First-principles data

Task: estimate the r2SCAN+U result for triclinic MgFe5V6O24 (space group P1, #1).
Answer: unit cell volume (Z = 1) 467.6 Å³

Q: What does r2SCAN meta-GGA give for monoclinic KLuGe2O6 (space group C2/c, #15)?
A: The unit cell volume (40 atoms) is 559.2 Å³.

Task: estimate the vdW-DF3-opt1 result for body-centered tetragonal Sn (space group I4/mmm, #139).
Answer: unit cell volume 53.24 Å³ and number of atoms in the cell 2

Q: What does DFT (PBEsol) give for tetragonal RhNiCuAl3 (space group P4mm, #99)?
A: The unit cell volume (Z = 1) is 75.63 Å³.

Task: estimate the DFT (PBEsol) result for rhombohedral LaLuAsBi (space group R3m, #160).
Answer: unit cell volume (hexagonal axes, 12 atoms) 340.4 Å³

Task: estimate the MACE-MPA-0 (machine-learned potential) result for tetragonal MoAl4 (space group I4/m, #87).
Answer: unit cell volume 147.9 Å³, number of atoms in the cell 10 and volume per atom 14.79 Å³

Task: estimate the r2SCAN meta-GGA result for LiTi2Fe2Rh4Sn3 (space group I4/mmm).
Answer: unit cell volume 356.2 Å³ and number of atoms in the cell 24

Q: What does r2SCAN meta-GGA give for tetragonal Ni2Co3 (space group I4/mmm, #139)?
A: The unit cell volume (Z = 2) is 108.5 Å³.

Q: What does MACE-MPA-0 (machine-learned potential) give for orthorhombic MnFe2Pd4Ni5 (space group Pmm2, #25)?
A: The unit cell volume is 156.0 Å³ and the number of atoms in the cell is 12.

Q: What does SevenNet-0 (machine-learned potential) give for HfZr4Cu (space group P4/mmm)?
A: The unit cell volume is 127.9 Å³, the number of atoms in the cell is 6 and the volume per atom is 21.32 Å³.

Task: estimate the r2SCAN+rVV10 result for C20H19NO4S (space group P1).
Answer: unit cell volume (45 atoms) 427.9 Å³

Q: What does PET-OMat-S (machine-learned potential) give for hexagonal Ta3IrGa5 (space group P-62m, #189)?
A: The unit cell volume (Z = 1) is 146.1 Å³.

Q: What does r2SCAN meta-GGA give for LiNbO3-type ZnGeO3 (space group R3c, #161)?
A: The unit cell volume (hexagonal axes, 30 atoms) is 285.8 Å³ and the volume per atom is 9.528 Å³.

Q: What does SevenNet-0 (machine-learned potential) give for orthorhombic GaTaO4 (space group Cmc21, #36)?
A: The unit cell volume is 311.6 Å³ and the number of atoms in the cell is 24.

Task: estimate the r2SCAN meta-GGA result for monoclinic LiCuPaS3 (space group P21/m, #11).
Answer: unit cell volume 227.6 Å³, number of formula units Z 2 and volume per atom 18.97 Å³

Task: estimate the BEEF-vdW result for CuAu-type CuInS2.
Answer: unit cell volume (4 atoms) 89.23 Å³

Task: estimate the r2SCAN+rVV10 result for monoclinic Hg3Cd7S8Cl4 (space group Cm, #8).
Answer: unit cell volume 1164 Å³ and number of formula units Z 2

Task: estimate the r2SCAN+rVV10 result for orthorhombic GdO(OH) (space group Pmn21, #31).
Answer: unit cell volume 90.08 Å³ and number of formula units Z 2

Q: What does rVV10 give for orthorhombic Sn3MgO4 (space group Amm2, #38)?
A: The unit cell volume (Z = 2) is 295.9 Å³.

Task: estimate the r2SCAN meta-GGA result for ZnIn2SnN4 (space group Pmn21).
Answer: unit cell volume (16 atoms) 232.3 Å³ and volume per atom 14.52 Å³

Task: estimate the PET-MAD-S 1.6 (machine-learned potential) result for TiNbMo6 (space group P4/mmm).
Answer: unit cell volume 127.6 Å³, number of atoms in the cell 8 and volume per atom 15.94 Å³

Q: What does LAK give for Pt (space group Fm-3m)?
A: The unit cell volume is 64.24 Å³ and the number of atoms in the cell is 4.

Q: What does r2SCAN meta-GGA give for hexagonal YFeCo3B (space group P6/mmm, #191)?
A: The unit cell volume (Z = 2) is 150.6 Å³.

Task: estimate the r2SCAN+U result for tetragonal MnTa2O5F2 (space group I-4m2, #119).
Answer: unit cell volume (Z = 2) 279.8 Å³

Q: What does DFT (PBEsol) give for scheelite-type LuVO4 (space group I41/a, #88)?
A: The unit cell volume is 269.2 Å³, the number of atoms in the cell is 24 and the volume per atom is 11.21 Å³.

Task: estimate the SCAN+rVV10 result for Ga2AlBN4 (space group P-42m).
Answer: unit cell volume (Z = 1) 76.45 Å³

Task: estimate the DFT (PBEsol) result for monoclinic Ca2ZnNAs (space group P21/m, #11).
Answer: unit cell volume (10 atoms) 191.0 Å³

Task: estimate the r2SCAN meta-GGA result for orthorhombic CaLaNi2Si4 (space group Amm2, #38).
Answer: unit cell volume (Z = 2) 278.2 Å³

Q: What does BLYP give for cubic perovskite PbSnO3 (space group Pm-3m)?
A: The unit cell volume (5 atoms) is 72.48 Å³.

Task: estimate the DFT (PBEsol) result for MgZn2S2Se (space group P3m1).
Answer: unit cell volume 128.3 Å³ and number of atoms in the cell 6

Task: estimate the r2SCAN meta-GGA result for rhombohedral Sr2Pt6BP (space group R-3m, #166).
Answer: unit cell volume (hexagonal axes) 536.7 Å³, number of atoms in the cell 30 and volume per atom 17.89 Å³

Q: What does DFT-LDA give for cubic ordered Ta0.25Nb0.75C (space group Pm-3m, #221)?
A: The unit cell volume is 86.59 Å³ and the number of atoms in the cell is 8.